Computed values

C$_{7}$H$_{6}$CuN$_{5}$ (P2$_{1}$) was studied in r2SCAN+rVV10, where its energy above hull equals 249 meV/atom, its cohesive energy equals 4.98 eV/atom and its density equals 1.93 g/cm³.

Within G0W0 from r2SCAN, Ag$_{3}$Sb (Fm$\bar{3}$m) is found to have a lifetime of electrons at 2 eV by G0W0 of 10.7 fs, an inelastic mean free path of electrons at 2 eV by G0W0 of 8.3 nm, an inelastic mean free path of electrons at 5 eV by G0W0 of 2.7 nm, a lifetime of holes at 2 eV by G0W0 of 9.6 fs and an inelastic mean free path of holes at 2 eV by G0W0 of 8.5 nm.

Within r2SCAN+rVV10, the random-alloy phase of Pb$_{0.873}$Sn$_{0.127}$S (Fm$\bar{3}$m) is found to have a mixing energy of 1.9 meV/atom, an interaction parameter of 0.035 eV per shared site, a density of 7.28 g/cm³ and a volume above Vegard's law of 0.2 %.

Within r2SCAN+rVV10, Si:H glass (81 at.% Si and 19 at.% H, 2.246 g/cc) (remark: a learned potential made the glass; this method failed its lab check; its conductivities tend to be low) is found to have a Allen-Feldman thermal conductivity (100 K) of 0.376 W/(m K), a Allen-Feldman thermal conductivity (150 K) of 0.486 W/(m K), a Allen-Feldman thermal conductivity (200 K) of 0.551 W/(m K), a Allen-Feldman thermal conductivity (250 K) of 0.591 W/(m K), a Allen-Feldman thermal conductivity (400 K) of 0.646 W/(m K) and a Allen-Feldman thermal conductivity (500 K) of 0.661 W/(m K).

CaScPt$_{2}$Ga$_{4}$ (Amm2) was studied in r²SCAN, where its states at Fermi level with spin-orbit coupling equals 0.42 per eV per atom.

a 6H-Ba$_{3}$Cr$_{2}$MoO$_{9}$(10$\bar{1}$2) slab (terminated by Ba (out of BaO$_{2}$) over a half-occupied layer of Ba, 2 O (out of BaO$_{2}$) and Cr, from the bulk band edges) was studied in r2SCAN+U, where its surface ionization energy equals 3.54 eV.

Within r2SCAN+rVV10, Al2AmBr8 (P2/c) is found to have a mean Bader charge (Al) of 2.36 e, a mean Bader charge (Am) of 1.51 e and a mean Bader charge (Br) of -0.78 e.

Within r²SCAN, 189Os Mössbauer spectroscopy of BaOsF$_{6}$ (R$\bar{3}$) is found to have an isomer shift against a source of ¹⁸⁹Ir (Os) of 1.47 mm/s.